With r2SCAN+U+rVV10, we obtain for CsNiI3 in No. 194 a cesium electric field gradient (V_zz) of 3.46 ×10²¹ V/m², a η_Q(Cs) of 0.01, a Cs quadrupolar coupling magnitude of 0.287 MHz, a highest Cs NQR frequency of 0.061 MHz, a nickel electric field gradient (V_zz) of 0.43 ×10²¹ V/m² and a η_Q(Ni) of 0.20.
With r2SCAN meta-GGA, we obtain for TaNbRh2Sn2 in No. 6 a m*_DOS (electrons) of 0.39 m₀, an effective density of states in the conduction band at 300 K of 6.1e+18 cm⁻³, a spacing of the two lowest CBs of 0.06 eV, an effective mass of a hole (m*_h) of 0.88 m₀, a density-of-states mass m_d* for holes of 3.6 m₀ and a valence band effective density of states N_v at 300 K of 1.7e+20 cm⁻³.
Calculations on SrCa3O12 in No. 5 with vdW-DF3-opt2 yield a V/N of 12.6 A^3/atom.
Calculations on SrC4O4·3H2O in No. 2 with r2SCAN+rVV10 yield an effective mass of holes at an angle of 21° to [111] of 4.8 m₀, an effective mass of holes at an angle of 4° to [1−11] of 8.4 m₀ and an effective mass of holes at an angle of 19° to [1−1−1] of 22 m₀.
Calculations on bismuthinite (Bi2S3) with r2SCAN+rVV10 yield a formation enthalpy of -0.45 eV/atom. As measured, Bi2S3 (Pnma) has a formation enthalpy of -143 kJ/mol (298 K).
Calculations on Ga vacancy in CuAu-ordered GaAlN2 in P-4m2 with r2SCAN with HSE06 band edges yield a zero-phonon line energy E_ZPL for capture of an electron by the defect with charge -2 of 0.99 eV, a lattice relaxation energy for electron capture by the -2 charge state of 0.57 eV, a mean energy of the phonons coupled to electron capture by a center of charge -2 of 72 meV, a lower limit of the Huang-Rhys parameter for electron capture at q = -2 of 7.9 and a classical ΔE_b for nonradiative electron capture at charge -2 of 0.08 eV.
With r2SCAN meta-GGA, we obtain for Sc4Pt2Al in No. 166 a reflectance dip wavelength of 510 nm and a reflectivity at the bottom of the spectral dip of 35 %.
Calculations on Y2CoRh in P4/mmm with r2SCAN meta-GGA yield a formation enthalpy of -0.49 eV/atom.
Calculations on Ca6Cu2Al in No. 71 with r2SCAN meta-GGA yield a CIE L* of 84, a CIELAB a* (+ red, − green) of -2, a CIELAB b* (+ yellow, − blue) of 9 and a C*_ab of 9.
Calculations on LaNbSn2 in No. 47 with r2SCAN meta-GGA yield a formation enthalpy of -0.53 eV/atom.
Calculations on Mg2Pb2SnS5 in No. 160 with HSE06 hybrid DFT yield a formation enthalpy of -0.87 eV/atom.
With DD-r2SCANH, we obtain for RbPbCl3 in No. 148 a calculated minimum direct band gap of 6.264 eV.
Calculations on amorphous Hf54Ti22Ta13Zr11 oxide with r2SCAN+rVV10 (remark: a learned potential made the glass; this method failed its lab check; its conductivities tend to be low) yield a thermal conductivity (Allen-Feldman, 300 K) of 0.875 W/(m·K) and a thermal diffusivity at 300 K of 0.341 mm²/s.
With r2SCAN meta-GGA, we obtain for SmNiGe3 in No. 65 a number of electrons in occupied 4p states per Ge atom of 2.8 and a mean energy of the filled germanium 4p states measured from the Fermi level of -3.55 eV.
Calculations on amorphous Nb71Te29 oxide with r2SCAN+rVV10 (remark: a learned potential made the glass) yield a constant-volume specific heat (harmonic approximation, 500 K) of 0.527 J/(g K) and a constant-volume specific heat (harmonic approximation, 600 K) of 0.546 J/(g K).
Calculations on NbMn4Rh in No. 216 with r2SCAN meta-GGA yield a V/N of 14.0 A^3/atom.
Calculations on Sr3CaCoO6 in R-3c with r2SCAN+U and HSE06 yield an ε_s of 13.5.
With r2SCAN+rVV10, we obtain for LiICl6 in No. 12 an effective mass of electrons in the layer plane of 0.84 m₀, a m*_DOS (electrons) of 2.7 m₀, an effective density of states in the conduction band at 300 K of 1.1e+20 cm⁻³, a spacing of the two lowest CBs of 0.51 eV, an effective mass of a hole (m*_h) of 2.3 m₀ and an intralayer hole effective mass of 1.8 m₀.
Calculations on CuIn3P2S2 in No. 115 with r2SCAN meta-GGA yield a lowest zone-centre optic mode frequency (negative when imaginary) of 54.47 cm⁻¹, a κ_l,avg (300 K) of 8.290 W/(m·K), an in-plane (⊥ c) lattice thermal conductivity at 300 K of 8.974 W/(m·K), a κ_L along the c axis at 300 K of 6.923 W/(m·K) and an average lattice thermal conductivity of the isotopically pure crystal at 300 K of 8.320 W/(m·K).
With r2SCAN+rVV10, we obtain for Ba2ScHfSe6 in No. 225 a number of electrons in occupied 5p states per Ba atom of 6.0, a mean energy of the filled barium 5p states measured from the Fermi level of -13.16 eV, a number of electrons in occupied 3d states per Sc atom of 1.8, a number of electrons in occupied 5d states per Hf atom of 2.8, a number of electrons in occupied 4p states per Se atom of 4.9 and a mean energy of the filled selenium 4p states measured from the Fermi level of -2.11 eV.
Calculations on Mg3Ni2 in R-3 with r2SCAN meta-GGA yield a Ni–Ni nearest-neighbor distance of 2.42 Å and a nearest-neighbour bond length d(Mg–Ni) of 2.55 Å.
Calculations on Al8N2P4SbAs in No. 42 (+4.5% strain along the [001] axis, no transverse cell relaxation) with DFT (PBEsol) yield a near-Fermi-level density of states (DOS, window half-width ≈ 0.4 eV) of 0.086 states/eV per atom, a strain energy E_s of 12.30 meV atom⁻¹ and a stress along the uniaxial loading direction (positive for tension) of 4.725 GPa.
With r2SCAN meta-GGA, we obtain for BaAg6Si2 in No. 123 a barium electric field gradient (V_zz) of 2.61 ×10²¹ V/m², a η_Q(Ba) of 0.00, a Ba quadrupolar coupling magnitude of 14.9 MHz, a highest Ba NQR frequency of 7.45 MHz, a silicon electric field gradient (V_zz) of 2.43 ×10²¹ V/m² and a η_Q(Si) of 0.00.
Calculations on MgV3O6 in No. 1 with HSE06 hybrid DFT yield an optical dielectric constant of 4.91, a RI of 2.22, an optical birefringence of 0.243, a reflectivity below the band gap of 0.143 and an electronic polarizability of 15.2 Å³ per formula unit.
With r2SCAN+rVV10, we obtain for SnSi4C3Ge2 in No. 44 ((100) plane strained biaxially by +1%) a maximum first-shell Si–neighbour separation r_max of 1.915 Å and a relative change in the (100) interplanar spacing of -0.361 %.
With r2SCAN+rVV10, we obtain for Be4Si2CN4 in No. 119 (temperature: 300) a LTC in the direction of easiest heat flow at 300 K from the phonon Boltzmann equation at the r2SCAN level of 44.94 W/(m·K), a κ_L (avg., isotopically pure, 300 K, r2SCAN-BTE) of 35.07 W/(m·K), a 4-phonon to total scattering rate ratio for heat-carrying modes (phonon BTE, r2SCAN, 300 K) of 7.6 %, a phonon mean free path at 50% cumulative lattice thermal conductivity at 300 K (BTE, r2SCAN) of 25.2 nm, an aa component of the lattice thermal conductivity tensor at 300 K (BTE with r2SCAN force constants) of 44.94 W/(m·K) and a b-axis lattice thermal conductivity at 300 K from the Boltzmann transport equation with r2SCAN of 44.94 W/(m·K).
Calculations on CuMgPdF6 in P42nm with r2SCAN meta-GGA yield an energy offset ΔE to the next same-spin valence band of 0.49 eV.
Calculations on a (110)-oriented Rh2ZnGe surface in No. 225 (slab thickness = 10.6 Å) with optB86b-vdW yield a workfunction of 5.03 eV.
With r2SCAN+U, we obtain for gamma-LiFeO2 in No. 141 an electron effective mass in the ab plane of 9.9 m₀ and an electron effective mass along c of 5.4 m₀.
With r2SCAN+rVV10, we obtain for tetragonal BaO2(001)/monoclinic BiVO4(010) a work of separation W_sep of 0.662 J m-2, a d_min (film–substrate) of 2.79 Å and an interfacial dipole of -0.810 eV.
With r2SCAN+rVV10, we obtain for a (111)-oriented La3MgO surface in No. 221 (terminated by half a layer of O over La3Mg) an isotropic surface stress f (tensile positive) of 0.0 N/m.
With r2SCAN with HSE06 band edges, we obtain for an aluminum atom occupying a zinc lattice site in CdZn4S5 in No. 156 (1b site (1/3, 2/3, 0.7)) a (0/+1) thermodynamic transition level above the valence band edge of 2.52 eV and a (0/+1) thermodynamic transition level below the conduction band edge of 0.05 eV.